Simulation summary

Compound & Space group & Functional & Conventional cell volume [Å³] & Number of atoms in the cell \\
\hline
ZnSe & P6₃/mmc & r2SCAN meta-GGA & 75.96 & 4 \\